First-principles data

Pd$_3$CuAg$_2$ (Cmmm, orthorhombic) was studied in r2SCAN meta-GGA, where its reflectivity for light of wavelength 450 nm equals 51 %, its reflectivity for light of wavelength 550 nm equals 58 %, its reflectivity for light of wavelength 633 nm equals 62 % and its reflectivity for light of wavelength 650 nm equals 63 %.

A pair made of a vacant oxygen site and a tin substitutional on indium in IGZO (InGaZnO$_4$) (P2/m, monoclinic) (ordered alloy) was studied in r2SCAN meta-GGA, where its binding energy of the complex for Sn$_{In}^{+1}$ + Va$_{O}^{+2}$ ⇌ (Sn$_{In}$–Va$_{O}$)$^{+3}$ (isolated defects minus complex) equals -0.81 eV and its binding energy of the complex for Sn$_{In}^{+1}$ + Va$_{O}^{0}$ ⇌ (Sn$_{In}$–Va$_{O}$)$^{+1}$ (isolated defects minus complex) equals -0.14 eV.